Computed values

Crystal; Space group; Method; E_form [eV per atom]
Ag3GaSr; No. 107; r2SCAN; -0.23